First-principles data

## Pt2CuZn [I4/mmm]
r2SCAN meta-GGA results
bulk modulus: 205 GPa

## Sc2Ni2Rh4C [I4/mmm, #139]
r2SCAN meta-GGA results
bulk modulus: 205 GPa